DFT results

formula, space group, method, volume of the conventional unit cell (12 atoms) [Å³], volume per atom [Å³]
PtGeTe, #198, r2SCAN, 249.5, 20.79